PBE gives GeS2Se4Si2 (Fdd2, No. 43) a unit-cell volume of 2247 Å³ and a number of formula units Z of 8.
r2SCAN+U gives O5PbTi2 (Pmmn, No. 59) a unit-cell volume of 219.7 Å³ and a number of atoms in the cell of 16.
r2SCAN+rVV10 gives NaSbS2 (Pm) a unit-cell volume of 94.11 Å³ and a number of formula units Z of 1.
r2SCAN gives Cu4NiO5 (Imm2, No. 44) a cell volume V (20 atoms) of 197.2 Å³ and a volume per atom of 9.860 Å³.